Calculations on hexagonal HfAu6Zn6 in P6/mmm with r2SCAN yield a calculated SOC-corrected band gap of 0.00 eV.

Calculations on Ca8Bi3AsO2 in Amm2 with PBEsol yield an average volume per atom of 25 Å³/atom.

Calculations on Ba4Y3AgAl4O15 in P63mc with r2SCAN yield a LTC in the direction of easiest heat flow at 300 K from the phonon Boltzmann equation at the r2SCAN level of 1.35 W/(m K).

Calculations on trigonal YCoTeO6 in P-31c (at 600 K) with r2SCAN+U yield a lattice thermal conductivity (k_L) of 6.8 W/(m K), a κ_lat without phonon-isotope scattering of 6.9 W/(m K), a κ_ph with boundary scattering for 100 nm grains of 5.0 W/(m K), a lattice thermal diffusivity of 2.2 mm²/s, a constant-volume heat capacity of 3.18 MJ/(m³ K) and a C_v-weighted anharmonic phonon linewidth as % of frequency of 1.6.

Calculations on tetragonal AuRhCu2 in P4/mmm with r2SCAN (remark: doubtful) yield an isotropically averaged Drude plasma energy of 5.093 eV and an ω_p (basal plane) of 4.964 eV.

Calculations on orthorhombic ordered PtCd0.5Zn0.5 in Pmmm (on the lattice of Pt2AgZn) with r2SCAN yield a density of states N(E) averaged over approximately E_F ± 0.2 eV of 0.235 states/eV per atom, an average band velocity magnitude at E_F of 10.38 10⁵ m/s, an isotropically averaged Drude plasma energy of 7.281 eV and a ρ × λ (directional average) of 11.05 10⁻¹⁶ Ω m².

Calculations on Al_Si at the C49-TiSi2(021)/Si(110) interface (1.19×10¹⁴ per cm²) with HSE06 (remark: an idealized interface; the same calculation in r2SCAN failed its lab check) yield a Δφ_Bn, doped minus clean interface of 0.13 eV.

Calculations on N(O) in hexagonal Ba3(BO3)P in P6_3/mmc with r2SCAN with HSE06 band edges (remark: further charges may be stable) yield a (0/1-) defect level below the bottom of the conduction band of 1.66 eV.

With r2SCAN, we obtain for monoclinic BaAgF4 in C2/c a conduction-band density-of-states effective mass of 15 m_e, an effective density of states at the conduction band edge at 300 K of 1.4e+21 cm^-3, a gap to the next-higher conduction band in the same spin channel of 0.00 eV, a separation between the spin-up and spin-down conduction band minima of 3.26 eV, a hole effective mass m_h* of 5.9 m_e and a hole DOS mass m_dh of 4.2 m_e.

With r2SCAN+rVV10, we obtain for rhombohedral ordered ZnTe0.5Se0.5 in R3m a LTC in the direction of easiest heat flow at 300 K from the phonon Boltzmann equation at the r2SCAN level of 12.32 W/(m K).

With r2SCAN, we obtain for monoclinic copper(II) niobate (at 300 K) a grain-interior phonon thermal conductivity parallel to a at 100 nm grain size of 4.4 W/(m K), a κ_L along b in a single 100 nm grain of 2.2 W/(m K) and a lattice contribution to the thermal conductivity along c within one grain of size 100 nm of 2.7 W/(m K).

Calculations on tetragonal NbPtAl2 in P4/mmm with PET-OMAD-S (machine-learned potential) yield a G_VRH of 50.90 GPa, a polycrystalline Young's modulus (Hill) of 138.1 GPa, an elastic stiffness c11 of 239.9 GPa, an elastic stiffness c12 of 77.10 GPa, an elastic stiffness c13 of 156.0 GPa and an elastic stiffness c33 of 207.8 GPa.

Calculations on the C(Al)–Si(Al) center in sapphire (aluminium oxide) with PBE0 yield a binding energy (C(Al) (q = +2) + Si(Al) (q = +1) -> (C(Al)–Si(Al)) (q = +3), positive means attraction) of -0.13 eV, a binding energy (C(Al) (q = +1) + Si(Al) (q = +1) -> (C(Al)–Si(Al)) (q = +2), positive means attraction) of 0.39 eV, a binding energy (C(Al) (q = 0) + Si(Al) (q = +1) -> (C(Al)–Si(Al)) (q = +1), positive means attraction) of 0.76 eV and a binding energy (C(Al) (q = -1) + Si(Al) (q = +1) -> (C(Al)–Si(Al)) (q = 0), positive means attraction) of 1.06 eV.

Calculations on orthorhombic Mg2Pd5Zn in Pbam with r2SCAN yield an unscreened plasma energy of the conduction electrons of 4.42 eV, a lowest bare plasma energy over all polarisations of 3.85 eV, a LSPR quality factor −ε′/ε″ (λ = 633 nm) of 0.52, a solar-weighted absorptance of an optically thick sample of 35 %, a VLT (10 nm film) of 27 % and a width of the hyperbolic frequency range of 0.00 eV.

With r2SCAN+U, we obtain for V6O11F in P1 a V 3d PDOS per atom integrated over occupied states of 2.9, a band center ε_3d − E_VBM of occupied V states of -3.61 eV, an O 2p PDOS per atom integrated over occupied states of 4.9, a band center ε_2p − E_VBM of occupied O states of -4.28 eV, a F 2p PDOS per atom integrated over occupied states of 5.6 and a band center ε_2p − E_VBM of occupied F states of -6.14 eV.

Calculations on Nb2RuTe4 in C2/m with r2SCAN yield a Te 5p PDOS per atom integrated over occupied states of 4.1 and a normalized first moment of the occupied Te 5p projected density of states about E_F of -3.80 eV.

With r2SCAN+rVV10, we obtain for Ba5La3Se8 in R-3m a principal EFG component V_zz at the La site of 1.77 ×10²¹ V/m², a La-site field-gradient asymmetry parameter of 0.72, a magnitude of the La quadrupole coupling constant of 8.82 MHz and a frequency of the uppermost La NQR line of 1.79 MHz.

With r2SCAN, we obtain for monoclinic RuAsSe in P2_1 an average volume per atom of 18 Å³/atom.

With r2SCAN, we obtain for cubic PdAs3 in Im-3 a formation energy per atom of -0.2 eV atom⁻¹.

Calculations on Ca5Rh19P12 in P-62m with r2SCAN yield a formation energy per atom of -1.0 eV atom⁻¹.

Calculations on cubic NiZr6Br15 in Im-3m with r2SCAN+rVV10 yield a formation energy per atom of -1.5 eV atom⁻¹.

With r2SCAN, we obtain for tetragonal SrAgGa3 in I-4m2 a shear elastic modulus of 34.0 GPa, a Young's modulus of 86.1 GPa, a Poisson coefficient of 0.27, a ρ_calc of 6.36 g cm⁻³, an incompressibility K of 60.8 GPa and a universal anisotropy factor A_U of 0.15.

Calculations on monolayer tungsten ditelluride stacked on monolayer molybdenum disulfide with r2SCAN+rVV10 yield an areal binding energy of 17.69 meV/Å^2, an interlayer separation of 3.637 angstrom and an interface dipole (ID) of -0.116 eV.

Calculations on tetragonal BiGa2S4 in P4/nnc (at 300 K) with r2SCAN yield a κ_lat (a axis) of 3.2 W/(m K), a lattice thermal conductivity along the b axis of 3.2 W/(m K) and a κ_ph ∥ c of 7.4 W/(m K).